Simulation summary

PBEsol run on TaCr2 (I41/amd) finished: volume of the unit cell (Z = 4) = 161.2 Å³
r2SCAN run on monoclinic HfGe3Si2N8 (Pm) finished: volume of the unit cell (Z = 1) = 173.2 Å³
r²SCAN+U run on Cs2V2HF5 (Amm2) finished: volume of the unit cell = 363.6 Å³, number of atoms in the cell = 20
r²SCAN+rVV10 run on monoclinic Ba4Te3F2 (C2/m) finished: volume of the unit cell = 604.3 Å³, number of formula units Z = 2
r2SCAN run on orthorhombic dinickel silicide (Pnma) finished: volume of the unit cell (Z = 4) = 127.7 Å³
r2SCAN run on trigonal RbAlAsH (P3m1) finished: volume of the unit cell (Z = 1) = 91.88 Å³
N12 run on orthorhombic Cu2GeTeSe2 (Cmc21) finished: volume of the unit cell = 551.3 Å³, number of atoms in the cell = 24, volume per atom = 22.97 Å³
PBEsol run on Cu3Au-type SnPt3 finished: volume of the unit cell (Z = 1) = 64.31 Å³
r2SCAN run on orthorhombic Au2Al (Pnma) finished: volume of the unit cell (12 atoms) = 197.9 Å³
EAM (force field) run on rhombohedral CoNi2Cu2 (R3m) finished: volume of the unit cell (hexagonal axes, Z = 3) = 169.3 Å³, volume per atom = 11.29 Å³
r²SCAN+rVV10 run on WOBr3 (Immm) finished: volume of the unit cell (20 atoms) = 505.0 Å³, volume per atom = 25.25 Å³
r2SCAN run on orthorhombic potassium niobium oxide (Amm2) finished: volume of the unit cell = 130.1 Å³, number of formula units Z = 2
r2SCAN run on tetragonal Ti5Ir4Zn (P4/mmm) finished: volume of the unit cell = 149.8 Å³, number of formula units Z = 1, volume per atom = 14.98 Å³
r2SCAN run on NiPtS2 (Pmmm) finished: volume of the unit cell (4 atoms) = 68.44 Å³, volume per atom = 17.11 Å³
PBEsol run on orthorhombic Ti2NbVSi4 (Pmmm) finished: volume of the unit cell (Z = 1) = 112.9 Å³
rigid-ion Morse (force field) run on theta-aluminum oxide finished: volume of the unit cell (20 atoms) = 178.7 Å³
PBEsol run on rhombohedral Pb7S2SeTe4 (R3m) finished: volume of the unit cell (hexagonal axes) = 1273 Å³, number of formula units Z = 3
r2SCAN run on tetragonal ordered Mg2.5Zn0.5PdIn (P4/mbm) finished: volume of the unit cell = 390.6 Å³, number of atoms in the cell = 20, volume per atom = 19.53 Å³
r²SCAN+rVV10 run on orthorhombic TaMo3S8 (Imm2) finished: volume of the unit cell = 440.8 Å³, number of atoms in the cell = 24, volume per atom = 18.37 Å³
PBE run on W2IrAg (Pmm2) finished: volume of the unit cell = 62.69 Å³, number of atoms in the cell = 4
PBEsol run on tetragonal Ru4Pd2Ag7Zn2Ge2Si (P4/mmm) finished: volume of the unit cell (Z = 1) = 263.9 Å³
r2SCAN run on orthorhombic CaZn2 (Imma) finished: volume of the unit cell = 247.1 Å³, number of formula units Z = 4
PBE run on Li2BiNbO6 (Amm2) finished: volume of the unit cell (Z = 2) = 307.8 Å³
PET-OMAD-S (machine-learned potential) run on orthorhombic NbInGa (Cmcm) finished: volume of the unit cell = 216.4 Å³, number of atoms in the cell = 12, volume per atom = 18.03 Å³